P213 RhSi(100) on Ia-3 In2O3(100) / r2SCAN+rVV10 / shortest distance across 1.62 Å
MoBi2S (C2/m) / r2SCAN+rVV10 / quadrupole coupling size (S) 5.64 MHz / highest NQR line (S) 2.82 MHz
Mn3Fe4V6O24 (P-1) / r2SCAN+U / energy above hull 0.0 meV/atom / density 3.80 g/cm³
RbSrNpBr6 (P-31c) / r2SCAN+U / other spins edge below the valence band top 1.54 eV / other spins edge above the conduction band bottom 0.85 eV
Hf3TiO8 (C2/m), -2.4% (001) biaxial strain / DFT (PBEsol) / lowest optical phonon at the zone centre (negative if imaginary) 69.49 cm⁻¹ / mean electronic relative permittivity 5.462 / long-wavelength refractive index (mean over directions) 2.337
barium pernitride (BaN2) (I4/mmm) / DFT (r2SCAN) / reflectance (450 nm) 33 % / reflectance (550 nm) 60 % / reflectance (633 nm) 53 % / reflectance (650 nm) 54 %
Ba3Au4Sn2 (C2/m) / DFT (r2SCAN) / magnetisation 0.014 T / spin polarisation at Fermi level -35 %
Cs3Pb2CdBr9 (P-3m1) / r2SCAN+rVV10 / hole mass (in the ab plane) 0.68 m_e / hole mass (along c) 0.50 m_e
Cu2HfTe2Se (C2/m) / hybrid DFT (HSE06) / calculated least direct gap 1.09 eV / calculated band gap with spin-orbit coupling 0.76 eV / calculated least direct gap with spin-orbit coupling 1.01 eV
SrLa4Si3O13 (P6_3) / DFT (r2SCAN) / energy above hull 0.0 meV/atom / cohesive energy 6.82 eV/atom / density 5.25 g/cm³
Pm-3m VIr3(110) on F-43m AlP(110) / r2SCAN+rVV10 / shortest distance across 2.19 Å / interface dipole -0.15 eV
YbBiGeO5 (Pbca) / DFT (r2SCAN) / electron mass (along a) 37 m_e
Na2OsO5(O2) (P21) / hybrid DFT (HSE06) / calculated least direct gap 3.10 eV / calculated band gap with spin-orbit coupling 2.96 eV
HgCdIn2I4 (C2/m) / r2SCAN+rVV10 shifted to the HSE06 gap / calculated onset above band gap 0.75 eV / onset of direct absorption at 10 per μm 2.56 eV / direct absorption at 589 nm 4.0 per μm / efficiency of an ideal solar cell 0.5 μm thick by direct absorption 13.5 %
La2Zn4AlSi3 (P-4m2) / DFT (r2SCAN) / permittivity at 633 nm (ε1) 2.5 / permittivity at 633 nm (ε2) 25
Li3PrP2 (P-3m1) / DFT (r2SCAN) (remark: 4f levels left out) / energy above hull 0.0 meV/atom / density 3.55 g/cm³